Calculated properties

PtS4Sn (P2/m) (calculated at 600 K) was studied in r2SCAN+rVV10, where its lattice thermal conductivity along the a axis within a single 100 nm grain equals 10 W/mK, its phonon thermal conductivity in the b direction inside one 100 nm grain equals 12 W/mK and its κL along c in a single 100 nm grain equals 0.61 W/mK.